Within r²SCAN, Al₃GaSr [I4mm] is found to have an interband ε_2 averaged over 800–2500 nm of 22.